Simulation summary

PtGeO$_3$ (space group R$\bar{3}$m, #166) by r2SCAN meta-GGA → net moment 0.00 μB/formula unit